Calculated properties

monoclinic Mg₂Si₂As₃P (C2)
functional: G₀W₀@r²SCAN
calculated G0W0 band gap: 2.11 eV

TaHTe2 (R3m)
functional: r²SCAN+rVV10
hull distance: 0.0 meV/atom
cohesive energy per atom: 4.40 eV atom⁻¹
D_calc: 8.80 g/cm^3
energy of formation including the spin-orbit interaction: -0.466 eV atom⁻¹

(110)-oriented monoclinic Mg₂TaN₃ surface (C2/c), film thickness 14.9 Å
functional: HSE06 hybrid DFT
mean nearest-neighbour distance: 1.990 Å
film thickness measured between the outermost atomic centers: 13.81 Å
shortest interatomic distance: 1.861 Å

monoclinic AgAs₂O₆ (C2/m)
functional: r2SCAN meta-GGA
hull distance: 7 meV/atom
cohesive energy per atom: 3.89 eV atom⁻¹
D_calc: 5.94 g/cm^3